Calculated properties

AgWO3 (Pm-3m)
functional: GGA-PBEsol
unit cell volume (5 atoms): 58.78 Å³
volume per atom: 11.76 Å³

monoclinic Ba₂BiTaO₆
functional: MACE-MPA-0 (machine-learned potential)
unit cell volume (Z = 2): 326.3 Å³

Ba₄PbSn₅O₁₅ (P4/mmm)
functional: DFT-LDA
unit cell volume (Z = 1): 339.3 Å³

MoWO₅ (Amm2)
functional: GGA-PBEsol
unit cell volume (Z = 2): 182.4 Å³

ordered CuS₀.₅Te₀.₅ (P4mm)
functional: PBE+D3
unit cell volume: 74.48 Å³
number of atoms in the cell: 4
volume per atom: 18.62 Å³

Gd₆Zn₂₃ (Fm3̄m)
functional: r²SCAN+rVV10
unit cell volume: 1981 Å³
number of formula units Z: 4

GaAl₂Sb₂As (Imm2)
functional: GGA-PBE
unit cell volume (12 atoms): 335.0 Å³

Ba₂Hf₂P₃Cl₃ (P6̄m2)
functional: PET-OMAD-S (machine-learned potential)
unit cell volume: 236.8 Å³
number of formula units Z: 1

Mg₃In₂Ge₃ (Immm)
functional: PET-OMAD-S (machine-learned potential)
unit cell volume (16 atoms): 332.4 Å³
volume per atom: 20.77 Å³

EuMg5 (P6/mmm)
functional: SevenNet-l3i5 (machine-learned potential)
unit cell volume (6 atoms): 161.9 Å³
volume per atom: 26.99 Å³

InGaP2 (P3m1)
functional: PW91
unit cell volume: 94.34 Å³
number of formula units Z: 1

Ca3EuN2H2 (C2/m)
functional: r2SCAN meta-GGA
unit cell volume: 259.8 Å³
number of atoms in the cell: 16
volume per atom: 16.24 Å³